Within r²SCAN, ErMg3 (Fm-3m) is found to have a volumetric mass density of 4.17 g/cm³ and a density of states at the Fermi energy of 0.47 per eV per atom.
Ir2UB2C (I4/mmm) was studied in LDA, where its 1/α at 30.4 nm (TDDFT) equals 16.1 nm, its 1/α at 58.4 nm (TDDFT) equals 5.9 nm, its TDDFT reflectance at 30.4 nm equals 2.32 % and its TDDFT reflectance at 58.4 nm equals 19.5 %.
Nd4Cu3MoO12 (Pmn21) was studied in r²SCAN, where its volumetric mass density equals 6.15 g/cm³ and its formation energy ΔE_cp relative to the most competing phases equals 39 meV per atom.
the hafnium titanium carbide Hf2TiC3 (P-3m1) was studied in PBEsol, where its incompressibility equals 251 GPa.
Within HSE06, the potassium barium copper oxide KBa3CuO4 (I4mm) is found to have a calculated bandgap of 3.45 eV.
Within PBEsol, D019 trititanium aluminide is found to have a length of lattice vector a of 5.682 Å, a c of 4.605 Å, a volumetric mass density of 4.401 g/cm³, a mean nearest-neighbor separation of 2.796 Å and an average distance between Al and its 12 nearest neighbours of 2.826 Å. Experiment gives Ti3Al (P63/mmc) a = 5.78, c = 4.647 Å (α2 (D0_19)) and a density of 4.183 g/cm³ (α2, D0_19).
⅔ Cl + ⅓ H on Si(111) at −2.5% strain was studied in PBEsol, where its surface grafting energy equals -0.437 eV per site.
lithium metaaluminate (C2/m) was studied in r²SCAN, where its volumetric mass density equals 3.52 g/cm³, its formation energy ΔE_cp relative to the most competing phases equals 22 meV per atom and its cohesive energy E_c equals 5.66 eV/atom. In experiments on LiAlO2 (phase not stated), the density is 2.615 g/cm³.
Within PET-OMAD-S (machine-learned potential), SiGe (Imm2) is found to have a G_H of 36.13 GPa, a Young's modulus E in the Hill approximation of 92.67 GPa, a Poisson's ratio (Hill) of 0.282, an empirically predicted hardness H_V of 5.456 GPa, a polycrystalline P-wave velocity of 5.654 km/s and a S-wave velocity of the polycrystalline material of 3.114 km/s.
the Ir-Rh-Al compound IrRhAl2 (P3m1) was studied in LDA, where its E_form equals -0.33 eV/atom.
Within HSE06, SrIF (P4/nmm) is found to have a calculated lowest direct bandgap of 5.49 eV.
Within r²SCAN, the cerium indium gallium hydride CeInGaH (P3m1) is found to have a shear modulus G of 47.3 GPa and an E-modulus of 113 GPa.
Within r²SCAN+rVV10, Co2SrBP (I4mm) is found to have a volumetric mass density of 5.60 g/cm³, a cohesive energy E_c of 4.93 eV/atom and a density of states at the Fermi energy of 0.315 per eV per atom.
Within MACE-MPA-0 (machine-learned potential), SnGeSb4Te8 (C2/m) is found to have an E_form of -0.06 eV/atom.
Within r²SCAN, the lithium silver copper fluoride LiAgCuF4 (I-4) is found to have a calculated bandgap of 1.50 eV.
Sr3SiO5 (I4/mcm) was studied in DD-r²SCANH with spin-orbit coupling, where its calculated bandgap equals 7.20 eV.
Y2O3 with a vacant four-coordinated site next to hafnium and aluminum under Δμ(O) = −2 eV conditions was studied in VASP (PBEsol, Makov-Payne), where its thermal trap depth (1st electron) equals 1.82 eV, its first-electron relaxation energy equals 0.893 eV and its U (correlation energy) equals 0.625 eV.
Within rigid-ion Morse (force field), the magnesium zinc oxide MgZn2O3 (I4/mmm) (-1.5% uniaxial deformation along [001]) is found to have a strain energy of 1.785 meV per atom and a uniaxial normal stress (compression negative) of -4.234 GPa.
Within PBEsol, neutral V_N in zirconium mononitride (P63/mmc) (calculated in a cell of 36 atoms) is found to have a D(E) averaged from about 0.4 eV below to about 0.4 eV above E_F of 0.291 states/eV per atom.
the manganese titanium selenide MnTiSe4 (P2/m) was studied in r²SCAN+rVV10, where its volumetric mass density equals 5.36 g/cm³, its formation energy ΔE_cp relative to the most competing phases equals 27 meV per atom, its cohesive energy E_c equals 4.16 eV/atom and its density of states at the Fermi energy equals 0.31 per eV per atom.
copper (+2.25% (001) biaxial strain) was studied in MEAM (force field), where its strain energy equals 4.128 meV per atom and its direction-averaged in-plane stress σ_ip (positive for tension) equals 2.391 GPa.
cubic caesium antimonide was studied in r²SCAN+rVV10, where its volumetric mass density equals 4.61 g/cm³ and its cohesive energy E_c equals 1.86 eV/atom. In experiments on Cs3Sb (Fm-3m), the density is 4.4 g/cm³ (cubic).
CsTaNbTe4 (Pmm2) was studied in r²SCAN, where its spectral bandwidth of optical hyperbolicity equals 0.20 eV, its chroma equals 1, its CIE L* equals 62, its CIELAB red–green component equals 0.00, its b* value equals -1 and its lowest plasma energy ħω_p over all polarisations equals 0.99 eV.
Within r²SCAN, the rubidium copper titanium sulfide Rb2Cu2TiS4 (P42/mcm) is found to have an electronic contribution to the dielectric constant from r2SCAN of 5.07.
Within PBEsol+DMFT at 600 K with a fixed double counting, paramagnetic, Mn2Ge (I4/mmm) (double counting: fixed, kelvin: 600) is found to have a DMFT spectral gap in the paramagnetic state of 0.0 eV, a largest screened local moment along one axis from paramagnetic DMFT of 3.3 μ_B and a maximum instantaneous local moment along a single axis (DMFT) of 3.48 μ_B.
ErOCl (R-3m) was studied in r²SCAN+rVV10 (remark: 4f moments left out), where its magnetization M equals 0.00 μB/atom.
Within WC, the hafnium molybdenum carbide HfMoC (P3m1) is found to have a D(E) averaged from about 0.2 eV below to about 0.2 eV above E_F of 0.661 states/eV per atom and a mean magnitude of the group velocity on the Fermi surface of 2.197 10⁵ m/s.
Within r²SCAN, K2NiF4-type ZrSr2O4 is found to have a volumetric mass density of 5.08 g/cm³ and a formation energy ΔE_cp relative to the most competing phases of 27 meV per atom.
Sr3Ir4Sn4 (I-43m) was studied in PBE, where its cell volume per atom equals 24.8 Å³/atom.
Sn3S4Se2 (P-3m1) (-0.75% (0001) biaxial strain) was studied in B3LYP, where its calculated bandgap equals 1.85 eV.
Within r²SCAN, zinc platinocyanide (P42/mcm) is found to have a volumetric mass density of 3.14 g/cm³, a formation energy ΔE_cp relative to the most competing phases of 225 meV per atom and a cohesive energy E_c of 5.58 eV/atom.
A sheet of BiSbSe2Te (R3m) (2 layers) was studied in PET-OMAD-S+D3(BJ) (machine-learned potential), where its cleavage energy equals 0.71 J/m^2.